Q: What does r²SCAN+rVV10 give for Pt4AgTe8 (space group F-43m)?
A: The modulus of rigidity (G) is 21.1 GPa, the Young's modulus of elasticity is 56.5 GPa, the ν is 0.34, the density ρ is 8.84 g cm⁻³, the K is 58.4 GPa and the universal anisotropy index (5G_V/GR + KV/KR − 6) is 0.58.

Task: estimate the r2SCAN result for OsPuGeH2 (space group Cmcm).
Answer: theoretical band gap 0.0 eV

Q: What does r2SCAN give for Ta5Ag3 (space group C2/m) (on the lattice of Mo5Ag3)?
A: The electronic density of states near the Fermi level (within about 0.2 eV) is 0.719 states/eV per atom.

Task: estimate the PET-OMat-S (machine-learned potential) result for AlV3Nb2 (space group R-3m).
Answer: lowest q = 0 optical phonon frequency ν_opt (minus sign if imaginary) 143.0 cm^-1

Task: estimate the AM05 result for HgTl2SiSe4 (space group I-42m) (sheared by +3.6% between the [110] and [001] axes).
Answer: strain energy Es 0.758 meV/atom and shearing stress 0.249 GPa

Q: What does r2SCAN give for SnTiGeO6 (space group P-31c)?
A: The ω_max is 767 cm^-1, the highest zone-center longitudinal optical phonon frequency is 767 cm^-1, the average phonon frequency is 410 cm^-1, the Debye temperature from the first moment of the phonon density of states is 787 K, the widest gap in the phonon density of states is 12 cm^-1 and the zero-point energy is 76.3 meV/atom.

Q: What does r2SCAN give for PdY2BaO5 (space group P4/mbm)?
A: The bulk modulus is 146 GPa.

Task: estimate the r2SCAN result for Ni3Pd3Pt (space group R-3).
Answer: ρλ figure of merit along the worst transport axis 12.3 ×10⁻¹⁶ Ω m² and current spin polarisation P 53 %

Q: What does r²SCAN+U give for Mn2OCl2 (space group Fddd)?
A: The effective mass of electrons is 0.45 m₀.

Q: What does r²SCAN + SOC give for CrRh5Pt2 (space group I4/mmm)?
A: The magnetocrystalline anisotropy constant is 1.96 MJ/m³, the E_MAE is 1.4 meV per magnetic atom and the magnetic polarization J (spin only) is 0.05 T.

Task: estimate the r2SCAN result for Ga2BaGeS6 (space group P1).
Answer: ion-clamped dielectric constant 5.29, ionic part of the relative permittivity 7.79, refractive index 2.30, optical anisotropy Δn 0.072, sub-gap reflectivity R 0.155 and αel 33.2 Å³ per formula unit

Task: estimate the r²SCAN+rVV10 result for C30H24Cl6N4O8Zn2 (space group P-1).
Answer: energy spacing of the two uppermost valence bands 0.00 eV

Q: What does r2SCAN give for Ga2Pt4CrSc (space group P4/mmm)?
A: The density of states at the Fermi level is 0.13 per eV per atom.

Q: What does LDA give for NbVO5 (space group P4/nmm) (remark: doubtful: it relaxed to a cell whose proportions differ from the given one's by over 8%)?
A: The V/N is 12 Å^3/atom.

Q: What does r2SCAN give for the CuHo2Ge6(100) surface (space group Amm2) (terminated by Ho2Ge2 over CuGe4 and, on the other side, terminated by CuGe4 over Ho2Ge2)?
A: The average surface energy of the two slab faces is 1.18 J/m² and the mean direction-averaged surface stress (tensile positive) is 0.9 N/m.

Q: What does r2SCAN give for InYLa (space group I4mm)?
A: The V/N is 32 Å^3/atom.

Task: estimate the r2SCAN result for Mg8RuSn2 (space group Immm).
Answer: elastic tensor component C11 113 GPa, elastic tensor component C12 37.9 GPa, elastic tensor component C13 10.6 GPa, elastic tensor component C22 66.7 GPa and elastic tensor component C23 46.3 GPa

Q: What does PBE0 give for a missing O atom adjacent to a H interstitial in HfSiO4 (space group I41/amd) (remark: the atom fills the vacancy)?
A: The transition level ε(3+/+) measured from the VBM is 2.60 eV and the transition level ε(+/-) measured from the VBM is 5.95 eV.

Q: What does PBEsol give for Hf2Al2O7 (space group C2/m)?
A: The V/N is 12 Å^3/atom.

Task: estimate the r²SCAN+rVV10 result for SiSe2 (space group Ibam) (at a pressure of 4 GPa).
Answer: theoretical band gap 1.5 eV
When SiSe2 (phase not stated) at ambient pressure is measured, the band gap is 2.4 eV.

Task: estimate the PBEsol+DMFT result for L12 FePt3 (space group Pm-3m) (-1.6% biaxial strain in the (001) plane) (remark: not the ground state).
Answer: theoretical band gap 0.0 eV

Q: What does HSE06 give for Cs4LiMn3Br12 (space group Im-3m)?
A: The theoretical band gap in one spin channel is 4.54 eV.

Task: estimate the r2SCAN result for CaLaCuAl7 (space group P4mm).
Answer: occupation n_3p per Al atom 2.3 and mean energy of the filled aluminum 3p states measured from the Fermi level -3.22 eV

Q: What does PBEsol give for Mg4CaSrO6 (space group C2)?
A: The V/N is 11 Å^3/atom.

Q: What does r2SCAN give for Fe5WHf2B2 (space group P4/mbm)?
A: The Vzz(B) is 0.09 ×10²¹ V/m², the asymmetry parameter η of the B EFG tensor is 0.06, the magnitude of e²qQ/h at the B site is 0.088 MHz and the highest B NQR frequency is 0.044 MHz.

Task: estimate the BEEF-vdW result for BiTe2 (space group C2/m).
Answer: V/N 39 Å^3/atom

Q: What does r2SCAN give for V4AuC2S (space group P-6m2)?
A: The density of states at the Fermi level is 0.73 per eV per atom.

Q: What does r²SCAN+rVV10 give for Ti2O3 (0001) (R-3c) on InSe (0001) (P63/mmc) (remark: this method failed a lab check: work of separation)?
A: The W_sep is 0.41 J/m².

Q: What does r2SCAN give for InAgSiS4 (space group I-4) (at T = 300 K)?
A: The intragranular κ_lat along the a axis (grain size 100 nm) is 1.1 W/(m·K), the grain-interior phonon thermal conductivity parallel to b at 100 nm grain size is 1.1 W/(m·K) and the single-grain lattice thermal conductivity κl (c axis, 100 nm grain) is 1.1 W/(m·K).

Q: What does r²SCAN+rVV10 give for LiPb4MnTa5S11 (space group R3m)?
A: The enthalpy of formation is -1.1 eV per atom.

Task: estimate the r2SCAN result for TaMgLaSrO6 (space group Pc).
Answer: phonon free energy at 50 K 60 meV/atom, phonon free energy at 100 K 58 meV/atom, phonon free energy at 200 K 48 meV/atom, phonon free energy at 298 K 29 meV/atom, phonon free energy at 600 K -64 meV/atom and phonon free energy at 1000 K -245 meV/atom

Task: estimate the r2SCAN result for Pt6NiV (space group P4/mmm).
Answer: DOS(EF) (with SOC) 1.04 per eV per atom and binding energy per atom relative to free atoms (SOC included) 5.33 eV per atom